First-principles data

Fe7Mo2Ti4 (R-3m, rhombohedral), double counting: fixed, bands: pbesol, kelvin: 600 by PBEsol+DMFT at 600 K with a fixed double counting, paramagnetic => computed paramagnetic-phase band gap from dynamical mean-field theory 0.0 eV, m*/m_band (DMFT) 1.88, DMFT electronic specific heat coefficient per formula unit 115.2 mJ/(mol K²), largest screened local moment along one axis from paramagnetic DMFT 0.80 μB, max. local √⟨m_z²⟩ (DMFT) 1.97 μB
Ag4YLa3 (P4/mmm, tetragonal) by r2SCAN => unscreened intraband plasma energy 4.60 eV, lowest principal unscreened plasma frequency 4.03 eV, lowest plasmon energy ħω_pl 11.00 eV, localized surface plasmon resonance quality factor −ε1/ε2 at 633 nm 0.39, solar energy absorption of an opaque layer 41 %, VLT (10 nm film) 38 %
SrCuSi (P4/nmm), on the lattice of SrIrSi by HSE12s => mean density of states in a window of roughly ±0.2 eV centred on EF 0.337 states/eV per atom
Al2CS (I-42d, tetragonal) by r2SCAN => lowest optical phonon frequency at Γ (imaginary shown as negative) 201.5 cm^-1, mean electronic dielectric constant ε∞ 6.021, directionally averaged long-wavelength refractive index 2.454, ne − no -0.064
InAg2Ca (P6_3/mmc, hexagonal) by r2SCAN => L* 81, redness (a*) 16, b* 9, C* (CIELAB color) 18
CrNaK2Cl6 (Fm-3m, cubic) by r2SCAN+U+rVV10 => E_f -1.90 eV per atom
CuSr2O2I2 (I4/mmm, tetragonal) by r2SCAN+rVV10 => incompressibility 37 GPa
CaRaAs2 (P-6m2, hexagonal) by r2SCAN+rVV10 => principal EFG component Vzz at the Ra site -17.9 ×10²¹ V/m², asymmetry parameter of the electric field gradient at Ra 0.00, principal EFG component Vzz at the Ca site -0.60 ×10²¹ V/m², asymmetry parameter of the electric field gradient at Ca 0.00, unsigned quadrupole coupling constant (QCC) of Ca 0.597 MHz, highest ν_NQR(Ca) 0.128 MHz